DFT-r2SCAN predicts that RhNb3S6 (space group P-1) has an energy of formation of -1.10 eV per atom.
DFT-r2SCAN predicts that Sc3Ru2RhAl3 (space group P-62m, No. 189) has an interband ε2 (3 eV) of 13 and an interband ε2 (5 eV) of 7.9.
HISS gives VPd2Pt (space group P4/mmm, No. 123) a calculated band gap of 0.00 eV.
DFT-r2SCAN predicts that WMo3 (space group Cmcm, No. 63) has a resistivity times mean free path along worst axis of 7.32 ×10⁻¹⁶ Ω m².
TM gives the (110) surface of CsLiSeO4 (space group F-43m) (14.4 Å film) (remark: doubtful: it includes the strain energy of another functional's geometry) a surface energy of 0.34 J/m².
DFT-r2SCAN predicts that MoFe2Ni (space group I-4m2, No. 119) has a field gradient Vzz (Mo) of 2.00 ×10²¹ V/m², a field gradient's asymmetry (Mo) of 0.00, a quadrupole coupling size (Mo) of 1.07 MHz, a highest NQR line (Mo) of 0.320 MHz, a field gradient Vzz (Ni) of -1.85 ×10²¹ V/m² and a field gradient's asymmetry (Ni) of 0.00.
DFT-r2SCAN predicts that a Cr2CN(20-21) slab (space group P63/mmc, No. 194) has a surface energy of 1.98 J/m².
DFT-r2SCAN gives CaBSbO5 (space group P3121, No. 152) a mean electron mass of 0.52 electron masses.
r2SCAN+U+rVV10 predicts that KPbFe2Br8 (space group C2/m) has a field gradient Vzz (K) of -1.41 ×10²¹ V/m², a field gradient's asymmetry (K) of 0.37, a quadrupole coupling size (K) of 2.05 MHz, a highest NQR line (K) of 1.05 MHz, a field gradient Vzz (Pb) of 5.85 ×10²¹ V/m² and a field gradient's asymmetry (Pb) of 0.74.
r2SCAN+SOC gives the (100) surface of WMo2Al8 (space group C2/m) (9.0 Å film) a density of states within about 0.2 eV of the Fermi level of 0.542 states/eV per atom.
DFT-r2SCAN predicts that Sc4Cu3Ag (space group Pmmm) has an interband ε2 (0.5 eV) of 79, an interband ε2 (0.75 eV) of 25, an interband ε2 (1 eV) of 9.6, an interband ε2 (1.25 eV) of 7.3, an interband ε2 (1.5 eV) of 6.4 and an interband ε2 (2 eV) of 6.5.
DFT-r2SCAN predicts that the (100) surface of rubidium auride (RbAu) (space group Pm-3m, No. 221) (terminated by a half layer of Rb over Au) (remark: The ionisation energy lies outside the usual range, so it may be wrong) has a surface energy of 0.35 J/m².
DFT-HSE06 gives antimony trisulfide (Sb2S3) (space group R-3m, No. 166) a calculated least direct gap of 0.83 eV. As measured, Sb2S3 (Pnma) has a smallest direct gap of 1.72 eV (single crystal, direct, optical absorption).
DFT-r2SCAN predicts that ZrTiCo2 (space group Fm-3m) (remark: metallic, and in good metals electrons carry most of the heat) has a bulk over shear modulus of 2.03, a longitudinal sound speed of 5.75 km/s, a transverse sound speed of 3.13 km/s, a mean sound speed of 3.50 km/s, a Debye temperature of 422 K and a minimum lattice thermal conductivity of 1.1 W/(m K).
DFT-PBEsol predicts that SrSiAs2 (space group I-42d) (remark: doubtful) has a mean electronic relative permittivity of 11.61 and a long-wavelength refractive index (mean over directions) of 3.407.
rVV10 predicts that WSnS4 (space group Pmmn, No. 59) has a volume of 21.9 Å³ per atom.